Simulation summary

Formula & Symmetry & Theory & Result \\
\hline
La₇B & P2₁/m, monoclinic & r2SCAN & formation energy -0.10 eV/atom \\
ZnPdF₆(0001)/rhombohedral alumina(0001) heterojunction, coincidence cell 2 & - & r2SCAN+rVV10 with HSE06 band edges & VBO (ZnPdF₆ relative to Al₂O₃) -2.11 eV; CBO (ZnPdF₆ relative to Al₂O₃) -6.40 eV \\
C7H8ClNO2 & P21/c & r2SCAN+rVV10 & minimum hydrogen–oxygen bond distance d_min 1.01 Å; minimum hydrogen–nitrogen bond distance d_min 1.04 Å; minimum carbon–hydrogen bond distance d_min 1.08 Å; minimum carbon–oxygen bond distance d_min 1.23 Å; C–C nearest-neighbor distance 1.38 Å; minimum hydrogen–chlorine bond distance d_min 2.01 Å \\
barium cuprate & Cmcm, orthorhombic & r2SCAN shifted to the HSE06 gap & theoretical E_onset − E_g 0.19 eV; E_onset (direct absorption, α = 10/μm) 3.26 eV; direct absorption coefficient at 589 nm 0.00 per μm; ideal solar cell efficiency for a 0.5 μm thick absorber with direct absorption only 2.5 % \\